huntite-type LaSc₃(BO₃)₄ by r2SCAN meta-GGA → energy above the ground-state hull 110 meV/atom, cohesive energy 6.93 eV/atom, mass density 3.80 g/cm³; vs experiment: LaSc3(BO3)4 (phase not stated): density = 3.8 g/cm³ (single crystal)
orthorhombic Tl₂AgCaCl₅ (Cmc2₁) by r2SCAN+rVV10 → energy above the ground-state hull 16 meV/atom, cohesive energy 3.47 eV/atom, mass density 5.01 g/cm³, formation energy with SOC -1.582 eV/atom
Hf2ON2 (P1) by r2SCAN meta-GGA → energy above the ground-state hull 0.0 meV/atom, cohesive energy 7.50 eV/atom, mass density 10.5 g/cm³, formation energy with SOC -2.465 eV/atom
cubic Fr₂TcF₆ (Fm3̄m) by r2SCAN meta-GGA → energy above the ground-state hull 6 meV/atom, mass density 5.47 g/cm³, formation energy with SOC -2.838 eV/atom
monoclinic CaSiO₃ (C2/m) by r2SCAN meta-GGA → energy above the ground-state hull 32 meV/atom, cohesive energy 6.30 eV/atom, mass density 3.18 g/cm³; vs experiment: CaSiO3 (wollastonite, triclinic, P-1): density = 2.91 g/cm³ (approximate, natural mineral)
trigonal CsAu₃Se₂ (P3̄m1) by r2SCAN+rVV10 → energy above the ground-state hull 0.0 meV/atom, cohesive energy 3.41 eV/atom, mass density 8.33 g/cm³, formation energy with SOC -0.455 eV/atom
monoclinic Ba₂SrWO₆ (P2₁/c) by r2SCAN meta-GGA → energy above the ground-state hull 0.0 meV/atom, cohesive energy 6.08 eV/atom, mass density 6.73 g/cm³, formation energy with SOC -2.990 eV/atom
beta-Nb₃Br₈ by r2SCAN+rVV10 → energy above the ground-state hull 0.0 meV/atom, cohesive energy 4.05 eV/atom, mass density 5.38 g/cm³; vs experiment: density = 5.404 g/cm³ (β, X-ray density)
monoclinic Tl₂NpPu₂S₆ (C2/m) by r2SCAN+rVV10 → energy above the ground-state hull 46 meV/atom, cohesive energy 4.81 eV/atom, mass density 6.95 g/cm³
BaNdFe2O5 (Pmma) by r2SCAN+U (remark: 4f levels left out) → energy above the ground-state hull 2 meV/atom, mass density 6.43 g/cm³, total moment (4f moments not included) 0.00 μB per formula unit
LiNiO2 (C2/m) by r2SCAN+U → energy above the ground-state hull 6 meV/atom, mass density 4.84 g/cm³; vs experiment: LiNiO2 (rhombohedral CsCl2I type, R-3m): density = 4.81 g/cm³
tetragonal Ho₂Ti₂O₅S₂ (I4/mmm) by r2SCAN meta-GGA (remark: 4f levels left out) → energy above the ground-state hull 0.0 meV/atom, mass density 5.87 g/cm³
Zr3PoCl7 (P1) by r2SCAN+rVV10 → energy above the ground-state hull 14 meV/atom, cohesive energy 4.59 eV/atom, mass density 3.88 g/cm³, formation energy with SOC -1.890 eV/atom
triclinic C₁₁H₁₄CuN₄O₇ (P1̄) by r2SCAN+rVV10 → energy above the ground-state hull 161 meV/atom, cohesive energy 4.83 eV/atom, mass density 1.93 g/cm³
trigonal Cs₂PoO₃ (P3̄) by r2SCAN+rVV10 → energy above the ground-state hull 0.0 meV/atom, cohesive energy 3.56 eV/atom, mass density 5.60 g/cm³, formation energy with SOC -1.393 eV/atom
trigonal Na₂PdTeO₆ (P3̄1c) by r2SCAN meta-GGA → energy above the ground-state hull 0.0 meV/atom, cohesive energy 3.85 eV/atom, mass density 5.05 g/cm³, formation energy with SOC -1.284 eV/atom
Ba4TiP4 (P42/nmc) by r2SCAN+rVV10 → energy above the ground-state hull 25 meV/atom, cohesive energy 4.41 eV/atom, mass density 4.19 g/cm³
CsKYb2P2 (P4mm) by r2SCAN+rVV10 → energy above the ground-state hull 67 meV/atom, cohesive energy 3.18 eV/atom, mass density 5.04 g/cm³, formation energy with SOC -0.949 eV/atom
α-AgSO₄ (C2/c) by r2SCAN meta-GGA → energy above the ground-state hull 0.0 meV/atom, cohesive energy 3.88 eV/atom, mass density 4.30 g/cm³
tetragonal Ba₂Zr₆BCl₁₇ (I4/m) by r2SCAN+rVV10 → energy above the ground-state hull 0.0 meV/atom, cohesive energy 4.97 eV/atom, mass density 3.71 g/cm³
KCrSn2Br8 (P-1) by r2SCAN+U+rVV10 → energy above the ground-state hull 48 meV/atom, mass density 4.28 g/cm³, formation energy with SOC -1.039 eV/atom
Fe2SbI8 (Cm) by r2SCAN+U+rVV10 → energy above the ground-state hull 82 meV/atom, mass density 4.72 g/cm³, formation energy with SOC -0.274 eV/atom
KSbS2 (C2/c) by r2SCAN+rVV10 → energy above the ground-state hull 0.0 meV/atom, cohesive energy 3.34 eV/atom, mass density 3.26 g/cm³, formation energy with SOC -0.864 eV/atom; vs experiment: density = 3.19 g/cm³ (direct density measurement)
trigonal K₃PuNb₂O₉ (P3̄m1) by r2SCAN meta-GGA → energy above the ground-state hull 29 meV/atom, cohesive energy 5.71 eV/atom, mass density 5.62 g/cm³, formation energy with SOC -2.784 eV/atom
tetragonal SrMnPF (P4/nmm) by r2SCAN meta-GGA → energy above the ground-state hull 0.0 meV/atom, cohesive energy 4.58 eV/atom, mass density 4.37 g/cm³
Ra2I3Br (C2/m) by r2SCAN+rVV10 → energy above the ground-state hull 65 meV/atom, cohesive energy 3.66 eV/atom, mass density 5.33 g/cm³, formation energy with SOC -2.117 eV/atom
orthorhombic Fr₂SiAs₂ (Ibam) by r2SCAN+rVV10 → energy above the ground-state hull 0.0 meV/atom, mass density 5.68 g/cm³, formation energy with SOC -0.575 eV/atom
monoclinic RbLiScF₅ (C2/c) by r2SCAN meta-GGA → energy above the ground-state hull 28 meV/atom, cohesive energy 5.04 eV/atom, mass density 3.06 g/cm³
triclinic ZnTiSb₂O₆ (P1) by r2SCAN meta-GGA → energy above the ground-state hull 77 meV/atom, cohesive energy 4.79 eV/atom, mass density 5.54 g/cm³, formation energy with SOC -1.951 eV/atom
monoclinic Na₃PdIn₂O₆ (C2/m) by r2SCAN meta-GGA → energy above the ground-state hull 50 meV/atom, cohesive energy 4.00 eV/atom, mass density 5.76 g/cm³
tetragonal Ca₂CdN₂ (I4/mmm) by r2SCAN meta-GGA → energy above the ground-state hull 4 meV/atom, cohesive energy 3.65 eV/atom, mass density 4.28 g/cm³
triclinic BaAgF₅ (P1̄) by r2SCAN meta-GGA → energy above the ground-state hull 7 meV/atom, cohesive energy 3.84 eV/atom, mass density 5.30 g/cm³